Calculated properties

Calculations on AlCuPt2 (#123) with PBE yield a unit cell volume (4 atoms) of 56.45 Å³. With rev-vdW-DF2, we obtain for GaAuSTe (#160) a unit-cell volume (hexagonal axes, Z = 3) of 299.8 Å³. Calculations on Mo4Sc3 (#139) with MACE-MPA-0 (machine-learned potential) yield a unit cell volume (14 atoms) of 259.0 Å³. Calculations on Ga2Nb5C4 (#194) with r2SCAN yield a cell volume V of 293.5 Å³ and a number of formula units Z of 2. Calculations on V2ZnSe4 (#12) with r2SCAN yield a cell volume of 259.8 Å³, a number of formula units Z of 2 and a volume per atom of 18.55 Å³. With r2SCAN, we obtain for Ni2LuGe2 (#139) a unit cell volume (Z = 2) of 154.1 Å³. Calculations on Co4GeSi3 (#146) with PET-OMat-S (machine-learned potential) yield a volume of the unit cell (hexagonal axes) of 270.1 Å³ and a number of formula units Z of 3. Calculations on SnRb (#86) with r2SCAN yield a unit-cell volume (Z = 8) of 709.3 Å³. With PBEsol, we obtain for Pd2Ni3Ir (#38) a volume of the conventional unit cell of 152.0 Å³, a number of formula units Z of 2 and a volume per atom of 12.67 Å³. Calculations on NiMn2Cr (#225) with optPBE-vdW (remark: doubtful) yield a cell volume V (Z = 4) of 190.9 Å³. Calculations on GaYLaSi (#216) with OFR2 yield a conventional cell volume of 376.3 Å³, a number of formula units Z of 4 and a volume per atom of 23.52 Å³. With OFR2, we obtain for D03 GaMn3 a unit cell volume of 192.3 Å³, a number of atoms in the cell of 16 and a volume per atom of 12.02 Å³. With SCAN+rVV10, we obtain for beta-Lu2Si2O7 a volume of the unit cell of 273.2 Å³ and a number of formula units Z of 2. With r2SCAN, we obtain for AlInZn4MgO8 (#6) a volume of the unit cell (Z = 2) of 345.3 Å³ and a volume per atom of 11.51 Å³. With PET-OMat-S (machine-learned potential), we obtain for GaNiIrMg (#216) a conventional cell volume of 221.2 Å³, a number of formula units Z of 4 and a volume per atom of 13.82 Å³. Calculations on Ni2CoGe (F-43m) with LDA yield a unit cell volume (Z = 4) of 170.3 Å³ and a volume per atom of 10.65 Å³. Calculations on HgPb3Se4 (#123) with LDA yield a conventional cell volume of 211.0 Å³ and a number of atoms in the cell of 8. Calculations on NiCo4Si10 (#166) with SevenNet-0 (machine-learned potential) yield a unit cell volume (hexagonal axes) of 582.7 Å³ and a number of formula units Z of 3. With r2SCAN, we obtain for FeO2H (R-3m) a unit cell volume (hexagonal axes) of 106.3 Å³ and a number of atoms in the cell of 12. With PBE, we obtain for LuF3 (#164) a unit cell volume of 55.23 Å³ and a number of atoms in the cell of 4. Calculations on Zn16Pr2Li (#160) with r2SCAN yield a volume of the conventional unit cell (hexagonal axes) of 914.9 Å³ and a number of formula units Z of 3. Calculations on TaO(PO4) (Pnma) with r2SCAN yield a unit-cell volume (28 atoms) of 408.5 Å³. With r²SCAN-L, we obtain for Hf2ZrN2 (R3m) a volume of the unit cell (hexagonal axes, Z = 3) of 211.1 Å³. With PBEsol, we obtain for Ni4VTi3 (#123) a unit cell volume (8 atoms) of 101.9 Å³. With PBE+D4, we obtain for wurtzite CdSe a unit cell volume (4 atoms) of 116.2 Å³. Calculations on rock-salt GaP with PET-MAD-S 1.6 (machine-learned potential) yield a unit cell volume of 133.5 Å³ and a number of formula units Z of 4. Calculations on CsTiF5 (P4/mmm) with PBEsol yield a cell volume of 136.0 Å³ and a number of formula units Z of 1. Calculations on NbTaIn2O8 (#3) with r2SCAN yield a volume of the unit cell of 145.7 Å³, a number of formula units Z of 1 and a volume per atom of 12.14 Å³. With PBEsol, we obtain for Au3TiMg2 (#123) a unit-cell volume of 102.5 Å³ and a number of formula units Z of 1. Calculations on wurtzite CdTe (#186) with TPSS yield a volume of the unit cell (4 atoms) of 144.6 Å³. Calculations on CsLiCl2 (P3121) with PBE0 yield a unit cell volume of 388.7 Å³ and a number of formula units Z of 3. With r2SCAN, we obtain for CaSe2 (#15) a unit-cell volume of 310.8 Å³ and a number of formula units Z of 4.